First-principles data

compound	space group	method	mean distance from the Mg site to its 4 nearest neighbours [Å]
Hg2Mg3Se3Te2	Cm	HSE06	2.674